DFT results

r²SCAN run on rhombohedral GaCuNiSr (R3m) finished: shear modulus = 29.9 GPa, Young's modulus = 78.2 GPa, Poisson ratio = 0.31, density = 5.80 g/cm³, hydrostatic bulk modulus = 64.0 GPa, universal anisotropy index = 2.6
r²SCAN run on SrMg2FeH8 (P-3m1) finished: shear modulus = 48.3 GPa, Young's modulus = 113 GPa, Poisson ratio = 0.17, density = 2.94 g/cm³, hydrostatic bulk modulus = 57.0 GPa, universal anisotropy index = 0.11
r²SCAN run on orthorhombic Ir5CrMo2 (Amm2) finished: shear modulus = 185 GPa, Young's modulus = 464 GPa, Poisson ratio = 0.26, density = 17.6 g/cm³, hydrostatic bulk modulus = 317 GPa, universal anisotropy index = 0.07
r²SCAN run on orthorhombic Ca2SiS4 (Fddd) finished: shear modulus = 21.6 GPa, Young's modulus = 56.7 GPa, Poisson ratio = 0.31, density = 2.32 g/cm³, hydrostatic bulk modulus = 50.5 GPa, universal anisotropy index = 0.47